Computed values

| Formula | Space group | Case | Method | Computed widest band gap in the vicinity of the Fermi level [eV] | Computed highest occupied to lowest unoccupied eigenvalue gap [eV] |
|---|---|---|---|---|---|
| Ba₂LaTaO₆ | C2/m | - | r2SCANh | 4.952 | 4.952 |
| Mo2SSe2Te | P-6m2 | - | HSE06+D3(BJ) | 0.525 | 0.525 |
| iron trigallide | P4₂/mnm | - | CAM-B3LYP | 3.212 | 3.212 |
| FrYO₂ | P6₃/mmc | sulfur-for-oxygen substitution (S_O), 1 in every 16 substituted | revM06 | 5.468 | 5.468 |